r2SCAN+rVV10 with HSE06 band edges gives an arsenic self-interstitial (As_i) in LiBaAs (space group #187) (Δμ at the growth limit of lowest defect ΔHf) a defect formation energy E^f for a mid-gap Fermi level of 1.91 eV.
r2SCAN+U gives K4La3PuO8 (space group R-3m) a n(Pu 6d) per atom summed over filled states of 1.2, a centroid of the occupied Pu 6d PDOS (E_VBM = 0) of -3.76 eV, a n(Pu 5f) per atom summed over filled states of 5.2, a centroid of the occupied Pu 5f PDOS (E_VBM = 0) of -0.57 eV, a n(O 2p) per atom summed over filled states of 4.9 and a centroid of the occupied O 2p PDOS (E_VBM = 0) of -3.32 eV.
PBEsol+DMFT at 600 K with a fixed double counting, paramagnetic predicts that Y2Ti3Ni (space group #166) (double counting: fixed, bands: pbesol, kelvin: 600) has a band gap of the paramagnetic state from DMFT of 0.0 eV, a mass renormalisation factor within DMFT of 1.20, a DMFT electronic specific heat coefficient per formula unit of 35.7 mJ/(mol K²), a largest persistent on-site moment along one axis in the paramagnetic DMFT solution of 0.30 μ_B and a largest single-axis instantaneous local moment from dynamical mean-field theory of 1.69 μ_B.
r²SCAN predicts that Cs2PdCl2F4 (space group #139) has an n-type DOS effective mass of 1.7 m0, an effective conduction band density of states (300 K) of 5.6e+19 cm^-3, a gap to the next-higher conduction band of 0.71 eV, an effective mass of holes of 3.8 m0, a density-of-states mass md* for holes of 7.3 m0 and a valence-band effective DOS at 300 K of 4.9e+20 cm^-3.
r²SCAN gives Ta2WCo9 (space group #123) a DOS at EF with SOC of 0.47 per eV per atom and an E_coh (SOC) of 5.37 eV/atom.
rVV10 gives ZrPt3S8 (space group #164) a frequency of the lowest Γ-point optical mode (negative values denote imaginary frequencies) of 24.14 cm^-1.
r2SCAN+rVV10 gives Pb5S2I6 (space group #12) a n(Pb 6s) per atom summed over filled states of 1.9, a centroid of the occupied Pb 6s PDOS (E_VBM = 0) of -6.87 eV, a n(Pb 6p) per atom summed over filled states of 1.6, a n(S 3p) per atom summed over filled states of 4.6, a centroid of the occupied S 3p PDOS (E_VBM = 0) of -1.77 eV and a n(I 5p) per atom summed over filled states of 5.3.
PBEsol+DMFT at 600 K with a fixed double counting, paramagnetic gives CaFeAs2 (space group #11) (double counting: fixed, bands: pbesol, kelvin: 600) a band gap of the paramagnetic state from DMFT of 0.0 eV, a mass renormalisation factor within DMFT of 2.60, a DMFT electronic specific heat coefficient per formula unit of 14.2 mJ/(mol K²), a largest persistent on-site moment along one axis in the paramagnetic DMFT solution of 1.27 μ_B and a largest single-axis instantaneous local moment from dynamical mean-field theory of 2.18 μ_B.
r2SCAN+rVV10 gives Sc2TiTe4 (space group C2/m) a C44 of 26.0 GPa, a C55 of 25.7 GPa, a C66 of 42.2 GPa, a C15 of -4.4 GPa, a C25 of 1.1 GPa and a C35 of 5.1 GPa.
r²SCAN gives Zr3Mn2Fe (space group P4/mmm) a reflectance at a wavelength of 450 nm of 45 %, a reflectance at a wavelength of 550 nm of 44 %, a reflectance at a wavelength of 633 nm of 48 % and a reflectance at a wavelength of 650 nm of 49 %.
r²SCAN predicts that Zr5C4N (space group #166) has an a-axis plasma energy of 4.3 eV and a c-axis plasma frequency of 3.0 eV.
r2SCAN with HSE06 band edges predicts that O vacancy in MgGeTeO6 (space group P-31c) (remark: further charges may be stable) has a trap level Et − Ev (+2/+1) of 1.84 eV, a trap depth Ec − Et (+2/+1) of 2.89 eV, a trap level Et − Ev (+1/0) of 2.25 eV and a trap depth Ec − Et (+1/0) of 2.48 eV.
r2SCAN+U gives Na3Mn(BO3)(PO4) (space group P21/m) an electron effective mass m* of 38.00 m0.
r²SCAN gives YMgGe (space group #139) a Vzz(Ge) of 4.02 ×10²¹ V/m², a Ge quadrupolar asymmetry parameter ηQ of 0.00, a modulus of the germanium nuclear quadrupole coupling e²Qq/h of 19.1 MHz and a highest Ge NQR frequency of 3.18 MHz.
r2SCAN+rVV10 gives Ga2Te2Se (space group #9) (temp. 600 K) a frequency below which phonons contribute 50% of κL of 25 cm^-1 and a frequency below which phonons contribute 90% of κL of 74 cm^-1.
r²SCAN gives Fe3NiIr2 (space group #65) a C11 of 315 GPa, a C12 of 147 GPa, a C13 of 206 GPa, a C22 of 311 GPa, a C23 of 204 GPa and a C33 of 319 GPa.